DFT results

ZrV2N3 (space group R32)
functional: MACE-MPA-0 (machine-learned potential)
lowest zone-center optical phonon frequency (negative if imaginary): -45.81 cm⁻¹

Sn<sub>2</sub>TeSe<sub>6</sub> (space group C2/m, monoclinic), H interstitial, at the allowed chemical potentials that minimize its formation energy
functional: r2SCAN+rVV10 with HSE06 band edges
ΔH<sub>f</sub> (E<sub>F</sub> = E<sub>VBM</sub> + E<sub>g</sub>/2): 1.15 eV

ordered Sc<sub>0.5</sub>Ga<sub>0.5</sub>N (space group Cmmm, orthorhombic)
functional: DFT (PBEsol)
V/N: 10.4 A^3/atom

glassy AsSbTeSe (atomic ratio As:Sb:Te:Se = 17:27:50:6)
functional: r2SCAN+rVV10
remark: a learned potential made the glass; this method failed its lab check; its conductivities tend to be low
600 K thermal conductivity by the Allen-Feldman (AF) method: 0.158 W/m-K

CaCu<sub>2</sub>P<sub>2</sub> (space group I4/mmm, tetragonal), holes
functional: r2SCAN + spin-orbit coupling
remark: The undoped crystal's own electrons and holes change the coefficient by 10 μV/K or more up to 10²¹ per cm³ at 300 K, up to 10²¹ at 600 K and up to 10²¹ at 900 K, and the second set's often at heavier doping and lower temperature too. Those values, of which some even have their sign reversed, hang on the overlap, and on giving electrons and holes the same relaxation time. r2SCAN can close a real gap
Seebeck coefficient at 900 K and a carrier concentration of 1e+18 cm⁻³: -25 μV/K
Seebeck coefficient at 900 K and a carrier concentration of 1e+19 cm⁻³: -25 μV/K
Seebeck coefficient at 900 K and a carrier concentration of 1e+20 cm⁻³: -23 μV/K
Seebeck coefficient at 900 K and a carrier concentration of 1e+21 cm⁻³: -7 μV/K

K2HfRuO6 (space group Fm-3m)
functional: BLYP
calculated bandgap: 0.00 eV

YCuMgTe<sub>3</sub> (space group P2<sub>1</sub>/m, monoclinic), holes
functional: r2SCAN + spin-orbit coupling
remark: The undoped crystal's own electrons and holes change the coefficient by 10 μV/K or more up to 10¹⁸ per cm³ at 600 K and up to 10¹⁹ at 900 K, and the second set's often at heavier doping and lower temperature too. Those values hang on the gap, and on giving electrons and holes the same relaxation time. r2SCAN usually makes a gap too narrow. HSE06 gives these bands a gap of 0.88 eV
largest ratio of power factor to scattering time at 300 K: 5.7 ×10¹⁰ W/(m K² s)
largest ratio of power factor to scattering time at 600 K: 14 ×10¹⁰ W/(m K² s)
largest ratio of power factor to scattering time at 900 K: 20 ×10¹⁰ W/(m K² s)

NaCl-type terbium mononitride, conduction electrons
functional: hybrid DFT (HSE06)
Seebeck coefficient at 900 K and a carrier concentration of 1e+18 cm⁻³: -410 μV/K
Seebeck coefficient at 900 K and a carrier concentration of 1e+19 cm⁻³: -369 μV/K
Seebeck coefficient at 900 K and a carrier concentration of 1e+20 cm⁻³: -185 μV/K

Ca<sub>2</sub>VI<sub>6</sub> (space group P-31m, trigonal)
functional: PET-OMat-S+D3(BJ) (machine-learned potential)
G<sub>Hill</sub>: 7.67 GPa
Young's modulus E in the Hill approximation: 19.62 GPa
C11: 36.27 GPa
C12: 9.89 GPa
C13: 7.05 GPa
C33: 19.58 GPa

K<sub>2</sub>NaTiOF<sub>5</sub> (space group I4, tetragonal)
functional: TASK
calculated E<sub>g</sub>,dir^TASK − E<sub>g</sub>,fund^TASK: 0.00 eV

Mg<sub>2</sub>ScV<sub>3</sub>N<sub>6</sub> (space group C2/m, monoclinic), double counting: fixed, bands: pbesol, kelvin: 600
functional: PBEsol+DMFT at 600 K with a fixed double counting, paramagnetic
calculated paramagnetic-phase band gap from dynamical mean-field theory: 0.0 eV
DFT+DMFT mass enhancement factor: 1.52
DMFT electronic specific heat coefficient per formula unit: 30.7 mJ/(mol K²)
largest long-lived local moment of the paramagnet along a single axis from dynamical mean-field theory: 0.44 μB
largest instantaneous local magnetic moment along one axis from DMFT: 1.73 μB

Y<sub>3</sub>PdCu<sub>2</sub> (space group Cmmm, orthorhombic)
functional: DFT (r2SCAN)
number of 4d electrons per yttrium atom in filled states: 2.2
barycentre of the filled part of the Y 4d band referenced to the Fermi energy: -2.10 eV
number of 4d electrons per palladium atom in filled states: 9.3
barycentre of the filled part of the Pd 4d band referenced to the Fermi energy: -3.43 eV
number of 3d electrons per copper atom in filled states: 9.7
barycentre of the filled part of the Cu 3d band referenced to the Fermi energy: -3.14 eV

Bi<sub>4</sub>Mn<sub>3</sub>ScO<sub>12</sub> (space group C2, monoclinic)
functional: r2SCAN+U
abs(m<sub>spin</sub>) on Mn (SOC): 3.38 μB
net spin moment μ<sub>S</sub> from a spin-orbit calculation: 11.98 μB per formula unit

Ni<sub>2</sub>TaAl (space group P6<sub>3</sub>/mmc, hexagonal)
functional: DFT (r2SCAN)
net spin moment μ<sub>S</sub> from a spin-orbit calculation: 0.20 μB per formula unit

Sr2CaSb2 (space group P-3m1)
functional: r2SCAN+rVV10 and r2SCAN
electron Fröhlich coupling constant: 0.929
electron polaron binding energy E<sub>p</sub>: 19 meV
electron-polaron mass m<sub>pol</sub>: 0.48 m0
hole Fröhlich coupling constant: 0.972
hole polaron stabilization energy: 20 meV
polaron-renormalized hole effective mass: 0.42 m0

K2Ca6Si4O15 (space group P2/c)
functional: DFT (r2SCAN)
hole band mass in a direction inclined at 2° to [100]: 6.0 m0
hole effective mass along [010]: 8.3 m0
m<sub>h</sub>* (2° from c*): 11 m0

CuZn2AlS4 (space group I-42m)
functional: DFT (r2SCAN)
electron effective mass: 0.23 m0

TiAu2 (space group I4/mmm), -2.4% biaxial strain in the (100) plane
functional: MACE-MPA-0 (machine-learned potential)
lowest zone-center optical phonon frequency (negative if imaginary): 106.7 cm⁻¹

Ca<sub>4</sub>RuZn (space group C2/c, monoclinic)
functional: DFT (r2SCAN)
PDOS(E<sub>F</sub>) of calcium 3d orbitals per eV per atom of Ca: 0.45
PDOS(E<sub>F</sub>) of ruthenium 4d orbitals per eV per atom of Ru: 0.76
PDOS(E<sub>F</sub>) of zinc 3d orbitals per eV per atom of Zn: 0.004

trigonal tellurium
functional: DFT (r2SCAN)
hole Fröhlich coupling constant: 0.096
Fröhlich coupling constant α<sub>e</sub>: 0.064

BaMgIrSi (space group P4/nmm, tetragonal)
functional: DFT (r2SCAN)
DOS at the Fermi level (SOC included): 0.35 per eV per atom

Mg<sub>0.5</sub>Cd<sub>0.5</sub>CN<sub>2</sub> (space group R-3m, rhombohedral), randomly mixed alloy
functional: hybrid DFT (HSE06)
calculated energy gap including spin-orbit interaction: 4.03 eV

Ti<sub>2</sub>TaMo<sub>2</sub> (space group R-3m, rhombohedral)
functional: EAM (force field)
remark: without LO-TO splitting
highest optical phonon frequency at Γ: 279 cm⁻¹

ordered Mg<sub>0.25</sub>Cd<sub>0.75</sub>SiP<sub>2</sub> (space group P1, triclinic)
functional: HSEsol
calculated min. direct gap: 2.38 eV
calculated energy gap including spin-orbit interaction: 2.28 eV
density: 3.61 g cm⁻³
E<sub>compound</sub> − E<sub>competing</sub> phases: 2 meV per atom

Hf2ZrSe4Te2 (space group P3m1), at 1 GPa
functional: r2SCAN+rVV10
lowest zone-center optical phonon frequency (negative if imaginary): 20.74 cm⁻¹

ScGa7N8 (space group Cm)
functional: DFT (r2SCAN)
remark: without LO-TO splitting
highest optical phonon frequency at Γ: 711 cm⁻¹

ordered Sc<sub>0.625</sub>In<sub>0.375</sub>N (space group Pmmm, orthorhombic)
functional: PET-OMAD-S (machine-learned potential)
formation energy: -1.20 eV per atom

Ca<sub>2</sub>AuAl (space group Amm2, orthorhombic)
functional: DFT (r2SCAN)
DOS at the Fermi level (SOC included): 0.72 per eV per atom

ordered Bi<sub>2</sub>Se<sub>2</sub>Te<sub>0.5</sub>S<sub>0.5</sub> (space group C2/m, monoclinic)
functional: rev-vdW-DF2
V/N: 29.5 A^3/atom

Ba<sub>3</sub>Bi<sub>2</sub>RuO<sub>9</sub> (space group P-3c1, trigonal)
functional: DFT (r2SCAN)
abs(C<sub>Q</sub>) for Ru: 11.9 MHz
highest Ru NQR frequency: 3.56 MHz

Mn5Si3 (space group I4/mcm)
functional: DFT (r2SCAN)
Bader partial charge averaged over Mn sites: 0.40 e
Bader partial charge averaged over Si sites: -0.66 e

double perovskite barium gadolinium niobate (space group I4/m, tetragonal), (110) facet, O termination above 2 Ba, from the bulk band edges
functional: DFT (r2SCAN)
VBM depth below vacuum: 4.04 eV